Calculated properties

We ran r2SCAN+rVV10 on GaV3O8 (space group No. 8) and found that its theoretical density is 4.35 g/cm³, its formation energy with respect to competing phases is 25 meV atom⁻¹ and its E_coh is 5.87 eV atom⁻¹. When KBiTe2 (space group No. 166) is calculated with r2SCAN+rVV10, the theoretical density is 5.75 g/cm³, the formation energy with respect to competing phases is -60 meV atom⁻¹ and the E_coh is 2.85 eV atom⁻¹.